Computed values

| Compound | Symmetry | Theory | Result |
|---|---|---|---|
| Sr2Ni7P4 | Pmn21 | r²SCAN | ΔE$_{hull}$ 17 meV/atom; atomisation energy per atom 4.57 eV/atom; electronic density of states at the Fermi level N(E$_F$) 0.59 per eV per atom; Sommerfeld parameter γ from the bare DOS at E$_F$ 18.1 mJ/(mol K²); theoretical density 6.20 g/cc |
| BaPdPtGa$_5$ | Imm2 | r²SCAN | ΔE$_{hull}$ 26 meV/atom; atomisation energy per atom 3.88 eV/atom; electronic density of states at the Fermi level N(E$_F$) 0.28 per eV per atom; Sommerfeld parameter γ from the bare DOS at E$_F$ 5.36 mJ/(mol K²); theoretical density 8.25 g/cc; ΔH$_f$ (incl. SOC) -0.623 eV/atom |
| Mg$_4$CoSn | Immm | r²SCAN | ΔE$_{hull}$ 84 meV/atom; atomisation energy per atom 2.52 eV/atom; electronic density of states at the Fermi level N(E$_F$) 0.19 per eV per atom; Sommerfeld parameter γ from the bare DOS at E$_F$ 2.70 mJ/(mol K²); theoretical density 3.70 g/cc; ΔH$_f$ (incl. SOC) -0.046 eV/atom |
| NbPd3Zn2 | P4/mmm | r²SCAN | ΔE$_{hull}$ 6 meV/atom; atomisation energy per atom 4.12 eV/atom; electronic density of states at the Fermi level N(E$_F$) 0.40 per eV per atom; Sommerfeld parameter γ from the bare DOS at E$_F$ 5.58 mJ/(mol K²); theoretical density 10.27 g/cc |